First-principles data

compound	symmetry	theory	result
Fe₂Co₇Pt₃	#8	EAM (force field)	unit cell volume (24 atoms) 285.2 Å³
B₃P₂Sb	#115	GGA-PBEsol	volume of the unit cell (Z = 2) 161.6 Å³
InGaAl₂O₆	#8	LDA	unit-cell volume 213.9 Å³; number of formula units Z 2; volume per atom 10.69 Å³
HgBa₂CuO₄	#123	MACE-MPA-0 (machine-learned potential)	volume of the unit cell 152.0 Å³; number of atoms in the cell 8
alpha-As2Te3	C2/m	rev-vdW-DF2	unit cell volume 574.7 Å³; number of atoms in the cell 20; volume per atom 28.73 Å³
beryllium selenate	#82	LAK	unit cell volume (Z = 2) 154.2 Å³; volume per atom 12.85 Å³
CaCd(CO3)2	R-3	r²SCAN	unit-cell volume (hexagonal axes) 356.1 Å³; number of atoms in the cell 30; volume per atom 11.87 Å³
MgScNiCu	#216	MACE-MPA-0 (machine-learned potential)	unit cell volume (16 atoms) 253.1 Å³; volume per atom 15.82 Å³